First-principles data

When Al14Ga19In3N36 containing mercury as an impurity is calculated with HSE06 configuration-coordinate curves (equal parabolas), with PBE+U band edges corrected to HSE06, the hole capture barrier ΔE_b is 0.594 eV.